NbIr (space group Cmmm) was studied in PBEsol, where its unit-cell volume (Z = 4) equals 125.3 Å³ and its volume per atom equals 15.67 Å³. Within LDA, CdHg2ZnTe4 (space group #160) is found to have a unit-cell volume (hexagonal axes) of 781.9 Å³, a number of formula units Z of 3 and a volume per atom of 32.58 Å³. Within PET-MAD-S 1.6 (machine-learned potential), rutile IrO2 is found to have a unit-cell volume (6 atoms) of 63.86 Å³. Within SevenNet-0+D3(BJ) (machine-learned potential), HfCl4 (space group #13) is found to have a unit-cell volume (Z = 2) of 265.6 Å³. Within HSE06, spinel Ag2WO4 is found to have a unit-cell volume of 840.4 Å³ and a number of atoms in the cell of 56. Within PBE, Ba2FeSnO6 (space group Pmmm) is found to have a unit-cell volume of 277.1 Å³ and a number of atoms in the cell of 20. Within r2SCAN, SmLa2O4Br (space group #123) is found to have a unit-cell volume (8 atoms) of 154.6 Å³. RhCu2Al3 (space group P4/mmm) was studied in MACE-MPA-0 (machine-learned potential), where its unit-cell volume equals 79.27 Å³, its number of formula units Z equals 1 and its volume per atom equals 13.21 Å³.